BaGe3Ni (I4mm)
functional: ab initio molecular dynamics (r2SCAN, at a learned potential's melting point)
V_solid at the calculated melting point Tm (ab initio MD): 21.23 Å^3/atom